Calculated properties

Mg3Ag4Zn2 in C2/m | DFT-r2SCAN | energy above the hull (EAH) 44 meV/atom | crystal binding energy relative to isolated atoms 2.29 eV/atom | Fermi-level density of states 0.24 per eV per atom | Sommerfeld constant without mass enhancement 5.13 mJ/(mol K²) | mass density 6.90 g/cm^3
titanium iridium germanide TiIrGe in P-6m2 | PBEsol+DMFT | electronic specific heat coefficient 5.379 mJ/(mol K²)
W2MoMnB4 in Pmm2 | DFT-r2SCAN | energy above the hull (EAH) 8 meV/atom | crystal binding energy relative to isolated atoms 6.63 eV/atom | Fermi-level density of states 0.30 per eV per atom | Sommerfeld constant without mass enhancement 5.68 mJ/(mol K²) | mass density 11.74 g/cm^3 | E<sub>form</sub> (SOC) -0.426 eV/atom
Fe12N5 in P-31m | DFT-r2SCAN | energy above the hull (EAH) 94 meV/atom | crystal binding energy relative to isolated atoms 4.71 eV/atom | Fermi-level density of states 0.60 per eV per atom | Sommerfeld constant without mass enhancement 24.0 mJ/(mol K²) | mass density 7.07 g/cm^3